{"formula": "GaAl3P3Bi", "sg": "R3m", "xc": "LDA", "conventional cell volume (hexagonal axes) [Å³]": 538.7, "number of formula units Z": 3}
{"formula": "In2Sn3Sr3", "sg": "Cmcm, No. 63", "xc": "r²SCAN", "volume of the conventional unit cell [Å³]": 1017, "number of atoms in the cell": 32}